Computed values

ZrTe3O8 (Ia-3) was studied in DFT (PBE), where its unit cell volume equals 1569 Å³, its number of atoms in the cell equals 96 and its volume per atom equals 16.34 Å³. TaPt3Se6Te2 (P3m1) was studied in rev-vdW-DF2, where its unit cell volume equals 272.1 Å³, its number of formula units Z equals 1 and its volume per atom equals 22.67 Å³. Within PW91, RbTlO2 (R-3m) is found to have a unit cell volume (hexagonal axes, 12 atoms) of 212.5 Å³. PbSn3Te3Se (Amm2) was studied in HISS, where its unit cell volume equals 510.2 Å³ and its number of formula units Z equals 2. PbSi9 (R3m) was studied in MACE-MPA-0 (machine-learned potential), where its unit cell volume (hexagonal axes) equals 665.7 Å³ and its number of atoms in the cell equals 30. Within DFT (r2SCAN), RuB2 (ruthenium diboride) (R-3m) is found to have a unit cell volume (hexagonal axes) of 80.28 Å³ and a number of atoms in the cell of 9. Within DFT (r2SCAN), In3Ti8O17 (C2/m) is found to have a unit cell volume of 727.4 Å³ and a number of formula units Z of 2. monoclinic hafnia was studied in r2SCAN+rVV10, where its unit cell volume (Z = 4) equals 137.0 Å³. SrSn2N2 (R-3m) was studied in vdW-DF2, where its unit cell volume (hexagonal axes) equals 331.9 Å³ and its number of formula units Z equals 3. Ba2Al2O5 (P4/mmm) was studied in TM, where its unit cell volume equals 119.5 Å³ and its number of atoms in the cell equals 9. Ba2CuScO4 (P4/mmm) was studied in DFT (r2SCAN), where its unit cell volume (Z = 1) equals 135.8 Å³ and its volume per atom equals 16.98 Å³. HgCdO2 (C2/m) was studied in r2SCAN+rVV10, where its unit cell volume equals 120.2 Å³ and its number of formula units Z equals 2. Within SevenNet-0 (machine-learned potential), BaPb3Al2Bi2O12 (I4mm) is found to have a unit cell volume of 554.6 Å³ and a number of formula units Z of 2. Within r2SCAN+rVV10, NaV2HSe2 (C2/m) is found to have a unit cell volume of 211.2 Å³ and a number of atoms in the cell of 12. Within SevenNet-l3i5 (machine-learned potential), monoclinic CoGe (C2/m) is found to have a unit cell volume of 214.8 Å³ and a number of atoms in the cell of 16. Within DFT (r2SCAN), ordered Zr0.5Ti0.5N (P3m1) is found to have a unit cell volume (12 atoms) of 129.8 Å³. Within MACE-MPA-0 (machine-learned potential), cesium hexaiodostannate double perovskite is found to have a unit cell volume of 1736 Å³, a number of atoms in the cell of 36 and a volume per atom of 48.21 Å³. Mo4AuGeC2 (P-6m2) was studied in HISS, where its unit cell volume equals 106.1 Å³ and its number of formula units Z equals 1. Hg3Zn2S4Te (R3m) was studied in PET-MAD-S 1.6 (machine-learned potential), where its unit cell volume (hexagonal axes) equals 754.8 Å³ and its number of formula units Z equals 3. Cd4S3Se (R3m) was studied in Stillinger-Weber (force field), where its unit cell volume (hexagonal axes, 24 atoms) equals 612.6 Å³ and its volume per atom equals 25.52 Å³. TaTiC2 (P-6m2) was studied in SCAN, where its unit cell volume (12 atoms) equals 130.6 Å³. In3Se (R-3m) was studied in DFT (PBEsol), where its unit cell volume (hexagonal axes, Z = 3) equals 310.5 Å³ and its volume per atom equals 25.87 Å³. KLaFe(CN)6 (P-31c) was studied in DFT (r2SCAN), where its unit cell volume (30 atoms) equals 547.5 Å³. FeNiO2 (P2/m) was studied in PET-OMat-S (machine-learned potential) (remark: doubtful), where its unit cell volume equals 40.15 Å³ and its number of formula units Z equals 1.